TiSi2–Cd2SeTe(001) interface by r2SCAN meta-GGA -> areal energy density of the interface 1.02 J/m²
P-3m1 Ba3MgNb2O9(11-20) on F-43m SiGe(110) by r²SCAN+rVV10 with HSE06 band edges -> band offset VBM(Ba3MgNb2O9) − VBM(SiGe) -4.03 eV, band offset CBM(Ba3MgNb2O9) − CBM(SiGe) -0.778 eV
Sc2CoPd (P4/mmm) by r2SCAN meta-GGA -> modulus of rigidity (G) 55.1 GPa, Young's modulus 142 GPa, negative ratio of transverse to axial strain 0.29, calculated density 6.33 g/cc, K 112 GPa, universal anisotropy 0.01
orthorhombic WTa11TiSi3B14 (Pmmn, No. 59) by r2SCAN meta-GGA -> modulus of rigidity (G) 221 GPa, Young's modulus 527 GPa
orthorhombic Bi3CoO6 (bismuth cobalt oxide) (Cmc21, No. 36) by r²SCAN+U -> mean local plus induced spin moment per Co atom 4 μB
orthorhombic Sc2Pt2Al intermetallic (Immm, No. 71) by r2SCAN meta-GGA -> stiffness coefficient c11 234 GPa, stiffness coefficient c12 93.5 GPa, stiffness coefficient c13 113 GPa, stiffness coefficient c22 331 GPa, stiffness coefficient c23 65.0 GPa, stiffness coefficient c33 183 GPa
orthorhombic InSr2SbS5 (Cmc21, No. 36) by r²SCAN and r²SCAN+rVV10 -> index of refraction for a-polarized light 2.775, refractive index for light polarized along the b axis 2.484, n_c 2.515
tetragonal Li2SrPaF8 (lithium strontium protactinium fluoride) (I-4, No. 82) by HSE06 hybrid DFT -> calculated minimum direct band gap 3.37 eV
3R-InAgO2, neutral oxygen-site vacancy, under oxygen-rich conditions by r2SCAN meta-GGA -> formation energy 3.48 eV
monoclinic GdNi2O4 (gadolinium nickel oxide) (C2/c, No. 15) by r²SCAN+U shifted to the HSE06 gap -> calculated energy difference ΔE (absorption onset minus band gap) 0.04 eV, direct optical absorption onset E_onset at 10 μm⁻¹ 2.72 eV, linear absorption coefficient (direct transitions, 589 nm) 0.00 per μm, theoretical maximum power conversion efficiency of a 0.5 μm thick solar cell from direct absorption 14.7 %
orthorhombic NiCu2 intermetallic (Cmcm, No. 63) by r2SCAN meta-GGA -> resistivity × MFP, worst axis 16.7 ×10⁻¹⁶ Ω m²
Bi(0001)–1L-ZrSe2 interface by r²SCAN+rVV10 -> unrelaxed work of adhesion 0.329 J/m², out-of-plane spacing between the 2D layer and the electrode 3.116 Å, WF of the contact 4.221 eV, vacuum level change (sheet-covered minus bare surface) 0.876 eV
FeB-type CuY (301) surface by r2SCAN meta-GGA -> work function φ 3.25 eV
monoclinic K3MnAs2O8 (C2/m, No. 12) by r²SCAN+U -> electron effective mass m_n* (density of states) 8.4 mₑ, conduction band effective density of states N_c at 300 K 6.1e+20 cm^-3, splitting between the lowest CB and the next like-spin CB 2.40 eV, effective mass of holes 12 mₑ, m*_DOS,h 12 mₑ, effective DOS N_v (T = 300 K) 1.1e+21 cm^-3
orthorhombic Sr2CaRh intermetallic (Cmcm, No. 63) by r²SCAN+rVV10 -> orbital-resolved DOS at E_F for Sr 4d (eV⁻¹ per Sr atom) 0.59, orbital-resolved DOS at E_F for Ca 3d (eV⁻¹ per Ca atom) 0.35, orbital-resolved DOS at E_F for Rh 4d (eV⁻¹ per Rh atom) 0.28
O2ClF (Cc) by HSE06+D3 (remark: doubtful: two programs disagree under rev-vdW-DF2) -> lattice parameter a 8.857 Å, b 5.084 Å, c 6.692 Å
Ti2Pt2S3Se5 (Pm), neutral S vacancy (site 2 of 3), 24-atom cell by r²SCAN+D3(BJ)-ATM+SOC -> density of electronic states g(E) within roughly 0.4 eV on either side of the Fermi level 0.312 states/eV per atom
cubic GeTe (Fm-3m, No. 225) by r²SCAN+rVV10 -> calculated E_gap 0.12 eV; vs experiment: GeTe (amorphous): optical gap 0.5 eV (300 K, photon energy where absorption coefficient is 100 cm-1, optical absorption)
orthorhombic BaPdO2 (barium palladium oxide) (Cmcm, No. 63) by r2SCAN meta-GGA -> high-frequency edge of the phonon DOS 638 1/cm, highest LO phonon frequency at Γ 638 1/cm, arithmetic mean of the phonon frequencies 269 1/cm, T_D derived from the average phonon frequency 516 K, largest gap in the vibrational density of states (VDOS) 90 1/cm, zero-point vibrational energy 50.1 meV atom⁻¹
tetragonal CaMoRuP2 (calcium molybdenum ruthenium phosphide) (I-4m2, No. 119) by HSE06 hybrid DFT -> calculated E_gap 0.00 eV
cubic MgCd3S4 (magnesium cadmium sulfide) (P-43m, No. 215), sodium dopant on a magnesium site by the study of a defect (r²SCAN+rVV10, against HSE06's band edges, with one trapped carrier's self-interaction removed) -> defect formation energy at mid-gap under the most favorable growth conditions 0.64 eV
trigonal CsCu3S2 (cesium copper sulfide) (P-3m1, No. 164) by r²SCAN+rVV10 -> modulus of rigidity (G) 10.4 GPa, Young's modulus 26.9 GPa, negative ratio of transverse to axial strain 0.29, calculated density 4.09 g/cc, K 20.1 GPa, universal anisotropy 6.5
monoclinic BaErF5 (barium erbium fluoride) (C2/c, No. 15) by r2SCAN meta-GGA -> ΔH_f -4.42 eV/atom
tetragonal PbK2P4O12 (I-4, No. 82) by r2SCAN meta-GGA -> specific heat c_v at 298 K 0.529 J g⁻¹ K⁻¹